Mg2In7 in P-31m
functional: GGA-PBEsol
volume of the conventional unit cell (9 atoms): 220.7 Å³

Cs3 N3 Tc1 in C2/m
functional: r2SCAN+rVV10
volume of the conventional unit cell (28 atoms): 681.0 Å³